DFT results

Q: What does r2SCAN+rVV10 with HSE06 band edges give for cubic cadmium telluride (110) on orthorhombic lanthanum indate (100)?
A: The valence offset (film less substrate) is 1.99 eV and the conduction offset (film less substrate) is -1.07 eV.

Q: What does r2SCAN+rVV10 with HSE06 band edges give for Pm-3m BaZrO3(100) on Fm-3m GeTe(100)?
A: The valence offset (film less substrate) is -1.79 eV and the conduction offset (film less substrate) is 2.61 eV.

Task: estimate the r2SCAN+rVV10 with HSE06 band edges result for cubic copper tantalum sulfide (100) on cubic gallium arsenide (100), lattice match 2.
Answer: valence offset (film less substrate) -1.82 eV and conduction offset (film less substrate) -0.274 eV

Q: What does r2SCAN+rVV10 with HSE06 band edges give for orthorhombic CsS (101) on cubic barium zirconate (110)?
A: The valence offset (film less substrate) is 0.862 eV and the conduction offset (film less substrate) is -1.11 eV.

Q: What does r2SCAN+rVV10 with HSE06 band edges give for cubic MgSe2 (100) on cubic strontium titanate (100)?
A: The valence offset (film less substrate) is 2.14 eV and the conduction offset (film less substrate) is 1.47 eV.

Q: What does r2SCAN+rVV10 with HSE06 band edges give for Pmn21 Cu2HgSiS4(010) on I-42m Ag2ZnSnS4(110)?
A: The valence offset (film less substrate) is 0.31 eV and the conduction offset (film less substrate) is 0.62 eV.

Task: estimate the r2SCAN+rVV10 with HSE06 band edges result for orthorhombic germanium selenide (100) on rhombohedral thorium(IV) nitride (0001).
Answer: valence offset (film less substrate) 0.489 eV and conduction offset (film less substrate) -0.414 eV

Q: What does r2SCAN+rVV10 with HSE06 band edges give for Imma Zn2SnO4(101) [spinel (111)] on I41/amd TbVO4(110) (remark: 4f levels left out)?
A: The valence offset (film less substrate) is 2.19 eV and the conduction offset (film less substrate) is 0.550 eV.

Task: estimate the r2SCAN+rVV10 with HSE06 band edges result for trigonal lead metaantimonate (10-12) on orthorhombic silicon disulfide (110).
Answer: valence offset (film less substrate) 0.48 eV and conduction offset (film less substrate) -0.18 eV

Task: estimate the r2SCAN+rVV10 with HSE06 band edges result for cubic lead titanate (100) on cubic zinc sulfide (100).
Answer: valence offset (film less substrate) -0.246 eV and conduction offset (film less substrate) -0.943 eV

Q: What does r2SCAN+rVV10 with HSE06 band edges give for cubic zinc gallate (100) on tetragonal barium tritelluride (001)?
A: The valence offset (film less substrate) is -3.50 eV and the conduction offset (film less substrate) is -0.46 eV.

Q: What does r2SCAN+rVV10 with HSE06 band edges give for tetragonal Cu2ZnSiTe4 (001) on tetragonal PZT 50/50 (110) [perovskite (100)]?
A: The valence offset (film less substrate) is 1.46 eV.

Q: What does r2SCAN+rVV10 with HSE06 band edges give for Fm-3m LiBr(100) on Pm-3m BaSnO3(100)?
A: The valence offset (film less substrate) is 0.901 eV and the conduction offset (film less substrate) is 4.45 eV.

Task: estimate the r2SCAN+rVV10 with HSE06 band edges result for R-3 Y6WO12(11-20) on Ibam Ba2ZnAs2(110).
Answer: valence offset (film less substrate) -3.17 eV and conduction offset (film less substrate) 0.131 eV

Q: What does r2SCAN+rVV10 with HSE06 band edges give for I-42m Cu2ZnGeS4(110) on P42/nmc ZrO2(100), fit 3?
A: The valence offset (film less substrate) is 2.05 eV and the conduction offset (film less substrate) is -1.98 eV.

Q: What does r2SCAN+rVV10 with HSE06 band edges give for monoclinic tantalum pentoxide (100) on monoclinic ScAl3N4 (010) [wurtzite (11-20)]?
A: The valence offset (film less substrate) is -0.66 eV and the conduction offset (film less substrate) is -1.01 eV.

Task: estimate the r2SCAN+rVV10 with HSE06 band edges result for tetragonal InGaAs2 (100) [zincblende (110)] on cubic ScNiSb (110).
Answer: valence offset (film less substrate) -0.78 eV and conduction offset (film less substrate) -0.58 eV

Task: estimate the r2SCAN+rVV10 with HSE06 band edges result for trigonal CaMg2As2 (0001) on trigonal zirconium diselenide (0001).
Answer: valence offset (film less substrate) 0.619 eV and conduction offset (film less substrate) 1.62 eV

Q: What does r2SCAN+rVV10 with HSE06 band edges give for orthorhombic disilicon dinitride oxide (110) on orthorhombic bismuth vanadate (010)?
A: The valence offset (film less substrate) is 0.24 eV and the conduction offset (film less substrate) is 3.34 eV.

Task: estimate the r2SCAN+rVV10 with HSE06 band edges result for cubic potassium fluoride (100) on orthorhombic rubidium trisulfide (110), lattice match 2.
Answer: valence offset (film less substrate) -3.79 eV and conduction offset (film less substrate) 2.21 eV

Task: estimate the r2SCAN+rVV10 with HSE06 band edges result for trigonal praseodymium oxysulfide (0001) on trigonal zirconium disulfide (0001) (remark: 4f levels left out).
Answer: valence offset (film less substrate) 0.943 eV and conduction offset (film less substrate) 3.15 eV

Q: What does r2SCAN+rVV10 with HSE06 band edges give for orthorhombic gadolinium scandate (100) on cubic ceria (110) (remark: 4f levels left out)?
A: The valence offset (film less substrate) is -0.64 eV and the conduction offset (film less substrate) is 2.16 eV.

Task: estimate the r2SCAN+rVV10 with HSE06 band edges result for cubic lead selenide (110) on tetragonal niobium dioxide (100).
Answer: valence offset (film less substrate) 0.128 eV

Task: estimate the r2SCAN+rVV10 with HSE06 band edges result for hexagonal aluminum nitride (11-20) on cubic copper niobium sulfide (110).
Answer: valence offset (film less substrate) -1.07 eV and conduction offset (film less substrate) 2.00 eV

Q: What does r2SCAN+rVV10 with HSE06 band edges give for orthorhombic calcium bromide (010) on tetragonal tin dioxide (110)?
A: The valence offset (film less substrate) is 1.12 eV and the conduction offset (film less substrate) is 4.15 eV.

Q: What does r2SCAN+rVV10 with HSE06 band edges give for Fm-3m CaSe(100) on Cmc21 BaZnF4(010)?
A: The valence offset (film less substrate) is 4.80 eV and the conduction offset (film less substrate) is 0.482 eV.

Task: estimate the r2SCAN+rVV10 result for tetragonal Si3Ge (112) [diamond structure (110)] on cubic gallium phosphide (110) (remark: not checked against measurements).
Answer: valence offset (film less substrate) 0.63 eV and conduction offset (film less substrate) -0.69 eV

Q: What does r2SCAN+rVV10 with HSE06 band edges give for orthorhombic ZrGeTe4 (010) on rhombohedral calcium stannate (10-14)?
A: The valence offset (film less substrate) is 3.04 eV and the conduction offset (film less substrate) is -1.12 eV.

Task: estimate the r2SCAN+rVV10 with HSE06 band edges result for rhombohedral CuRhO2 (10-11) on tetragonal silver aluminum telluride (103), lattice match 2.
Answer: valence offset (film less substrate) -0.471 eV and conduction offset (film less substrate) -0.142 eV

Task: estimate the r2SCAN+rVV10 with HSE06 band edges result for rhombohedral alumina (0001) on orthorhombic antimony selenide (100).
Answer: valence offset (film less substrate) -0.90 eV and conduction offset (film less substrate) 5.95 eV

Q: What does r2SCAN+rVV10 with HSE06 band edges give for tetragonal AlGaAs2 (001) [zincblende (100)] on cubic yttrium nitride (100)?
A: The valence offset (film less substrate) is 0.915 eV and the conduction offset (film less substrate) is 1.60 eV.

Task: estimate the r2SCAN+rVV10 with HSE06 band edges result for trigonal Ho2O2Se (0001) on monoclinic manganese phosphorus trisulfide (001) (remark: 4f levels left out).
Answer: valence offset (film less substrate) 2.07 eV and conduction offset (film less substrate) 2.04 eV